formula & symmetry & case & method & result & experiment \\
\hline
Pd3AuO6 & Cmmm & - & DFT (r2SCAN) & interband ε2 (0.5 eV) 9.4; interband ε2 (0.75 eV) 12; interband ε2 (1 eV) 14; interband ε2 (1.25 eV) 21; interband ε2 (1.5 eV) 13; interband ε2 (2 eV) 13 & - \\
(021)-oriented ZrSb surface & Cmcm & Zr termination above Sb and 2 Zr and, on the other side, Sb termination above Sb & DFT (r2SCAN) & mean surface energy 1.26 J/m²; mean tensile surface stress averaged over directions 0.9 N/m & - \\
tetragonal HfO2(100) covered by orthorhombic MoO3(100) & - & - & r2SCAN+rVV10 & work of separation 0.66 J/m²; shortest distance across 2.23 Å; interface dipole 0.60 eV & - \\
CaHfO3 & Cmcm & - & DFT (r2SCAN) & volume 12.4 Å³ per atom & - \\
BiCuS2 & Pnma & Cu vacancy, in the growth that favours it most & r2SCAN+rVV10 with HSE06 band edges & formation energy with Fermi level in mid gap 0.61 eV & - \\
Zr3GeO8 & I-42m & at 1.5 GPa & HSE06+BSE & binding energy of the lowest direct exciton 0.560 eV; energy of the lowest bright exciton 5.577 eV; refractive index at 589 nm with excitons 2.231 & - \\
Y6As2P3S & C2/m & - & DFT (r2SCAN) & electrons per atom (filled shells, Y 4d) 2.0; electrons per atom (filled shells, As 4s) 1.5; band centre from the Fermi level (filled shells, As 4s) -10.90 eV; electrons per atom (filled shells, As 4p) 4.0; band centre from the Fermi level (filled shells, As 4p) -2.76 eV; electrons per atom (filled shells, P 3p) 4.0 & - \\
brucite magnesium dihydroxide & - & - & BEEF-vdW & bulk modulus 31 GPa & bulk modulus = 40 GPa (brucite, 298 K) \\